{"formula": "Ba2PbS3", "sg": "P-3m1", "xc": "PET-OMat-S (machine-learned potential)", "unit cell volume (Z = 1) [Å³]": 188.5}
{"formula": "Li2AuBr", "sg": "Fm-3m, No. 225", "xc": "PBEsol", "unit cell volume [Å³]": 298.8, "number of formula units Z": 4}
{"formula": "Cs2PbCoBr6", "sg": "C2/m, No. 12", "xc": "r2SCAN+U+rVV10", "unit cell volume (20 atoms) [Å³]": 700.8, "volume per atom [Å³]": 35.04}
{"formula": "Zr3Sn", "sg": "I4/mmm, No. 139", "xc": "r2SCAN", "unit cell volume (8 atoms) [Å³]": 180.6, "volume per atom [Å³]": 22.58}
{"formula": "BeCu2SnS4", "sg": "I-42m, No. 121", "xc": "r2SCAN", "unit cell volume [Å³]": 293.0, "number of formula units Z": 2, "volume per atom [Å³]": 18.31}
{"formula": "LiAsBr4", "sg": "R-3m, No. 166", "xc": "PBE+D3(BJ)", "unit cell volume (hexagonal axes, Z = 3) [Å³]": 431.9}
{"formula": "InGaAl2Sb2As2", "sg": "Pm, No. 6", "xc": "PBEsol", "unit cell volume [Å³]": 217.2, "number of formula units Z": 1}
{"formula": "Li3TaNb2Co3Al3", "sg": "Cc, No. 9", "xc": "r2SCAN", "unit cell volume [Å³]": 644.1, "number of atoms in the cell": 48, "volume per atom [Å³]": 13.42}
{"formula": "Au4Ni", "sg": "I4/mmm, No. 139", "xc": "r2SCAN", "unit cell volume [Å³]": 161.2, "number of atoms in the cell": 10}
{"formula": "ScCoZn", "sg": "Imma, No. 74", "xc": "r2SCAN", "unit cell volume (12 atoms) [Å³]": 174.6}
{"formula": "LaAuS3", "sg": "P21/m", "xc": "SevenNet-l3i5+D3(BJ) (machine-learned potential)", "unit cell volume (Z = 2) [Å³]": 242.6}
{"formula": "LuPd2Zn3", "sg": "P6/mmm", "xc": "PBE", "unit cell volume [Å³]": 102.4, "number of formula units Z": 1, "volume per atom [Å³]": 17.07}
{"formula": "GaP", "sg": "P63/mmc", "xc": "rev-vdW-DF2", "unit cell volume (4 atoms) [Å³]": 98.88, "volume per atom [Å³]": 24.72}
{"formula": "CsH", "sg": "Pm-3m, No. 221", "xc": "r2SCAN+rVV10", "unit cell volume (2 atoms) [Å³]": 53.30}
{"formula": "fergusonite LaNbO4", "sg": "C2/c", "xc": "r2SCAN", "unit cell volume (24 atoms) [Å³]": 335.8, "volume per atom [Å³]": 13.99}
{"formula": "CsCl-type CsI", "sg": "Pm-3m", "xc": "PBEsol", "unit cell volume (Z = 1) [Å³]": 91.93, "volume per atom [Å³]": 45.96}